Calculated properties

Calculations on InGaPSb (Pmm2, orthorhombic) (+2% biaxial strain in the (100) plane) with HSE12 yield a calculated energy band gap of 0.25 eV.